Computed values

perovskite NaCoF₃ / r2SCAN+rVV10 (remark: not the ground state) / net magnetic moment per f.u.: 3.0 μB
Li-Nb-Co-Al compound LiNbCoAl (P4₂/mmc) / sX-LDA (remark: another spin order may be lower) / net magnetic moment per f.u.: 0.73 μB
In₂(CN₂)₃ (C2/m) / HSE06 / net magnetic moment per f.u.: 0.00 μB
BaLa4Sb4Se (I4/mmm) / r2SCAN / net magnetic moment per f.u.: 0.00 μB
BAsO₃ (R3c) / r2SCAN / net magnetic moment per f.u.: 0.00 μB
Na₂Ca₃Si₆O₁₆ (P1̄) / r2SCAN / net magnetic moment per f.u.: 0.00 μB
metaboric acid (P4₁) / r2SCAN+rVV10 / net magnetic moment per f.u.: 0.00 μB
Sr3ZrTiRuO9 (P3m1) / HSE06 (remark: another spin order may be lower) / net magnetic moment per f.u.: 2.00 μB